DFT results

Zr-Zn-Al compound Zr$_{2}$Zn$_{3}$Al in P6$_{3}$/mmc, no. 194 by r2SCAN meta-GGA → states at the Fermi level 0.34 per eV per atom
molybdenum platinum telluride (MoPtTe$_{4}$) in P$\bar{3}$m1, no. 164 by rVV10 → formation energy -0.11 eV per atom
potassium copper niobium sulfide (K$_{2}$CuNbS$_{4}$) in Fddd, no. 70 by r2SCAN+rVV10 → electron mass (along a) 1.1 m_e, electron mass (along b) 1.6 m_e, electron mass (along c) 15 m_e
Y-Sc-Au compound Y$_{5}$ScAu$_{6}$ in Immm, no. 71 by r2SCAN meta-GGA → reflectance (450 nm) 29 %, reflectance (550 nm) 40 %, reflectance (633 nm) 49 %, reflectance (650 nm) 51 %
orthorhombic Bi$_{2}$SiO$_{5}$ in Cmc2$_{1}$, no. 36, temperature: 300 K by r2SCAN meta-GGA → lattice thermal conductivity 2.0 W/(m K), isotopically pure lattice thermal conductivity 2.0 W/(m K), lattice thermal conductivity in 100 nm grains 1.8 W/(m K), lattice thermal diffusivity 0.88 mm²/s, isochoric heat capacity 2.24 MJ/(m³ K), heat capacity weighted anharmonic linewidth percent of frequency 4.2
barium magnesium hafnium oxide (BaMg$_{2}$Hf$_{2}$O$_{7}$) in I4/mmm, no. 139, valence-band holes by r2SCAN + SOC → Seebeck coefficient at 900 K (doping 1e+18 per cm³) 763 μV/K, Seebeck coefficient at 900 K (doping 1e+19 per cm³) 564 μV/K, Seebeck coefficient at 900 K (doping 1e+20 per cm³) 366 μV/K, Seebeck coefficient at 900 K (doping 1e+21 per cm³) 172 μV/K
Mo-Fe compound MoFe$_{4}$ in I4/m, no. 87 by r2SCAN meta-GGA (remark: metallic, and in good metals electrons carry most of the heat) → bulk over shear modulus 2.28, longitudinal sound speed 6.04 km/s, transverse sound speed 3.18 km/s, mean sound speed 3.55 km/s, Debye temperature 458 K, minimum lattice thermal conductivity 1.3 W/(m K)
NbW2S3Te3 in Cm, +2.4% biaxial strain in the (100) plane by rVV10 → density of states within about 0.2 eV of the Fermi level 0.404 states/eV per atom, energy relative to the unstrained cell 6.336 meV/atom, mean in-plane stress, positive in tension 1.720 GPa